DFT results

r2SCAN gives Li2CrHfS4 (P2/m) an energy above hull of 33 meV/atom, a cohesive energy of 4.60 eV/atom, a states at Fermi level of 0.29 per eV per atom, an unenhanced Sommerfeld coefficient of 5.36 mJ/(mol K²), a density of 4.46 g/cm³ and a formation energy with spin-orbit coupling of -1.493 eV/atom.

r2SCAN predicts that Tb5Tl3 (I4/mcm) (remark: 4f levels left out) has an energy above hull of 33 meV/atom, a states at Fermi level of 0.61 per eV per atom, an unenhanced Sommerfeld coefficient of 11.44 mJ/(mol K²), a density of 10.04 g/cm³ and a formation energy with spin-orbit coupling of -0.471 eV/atom.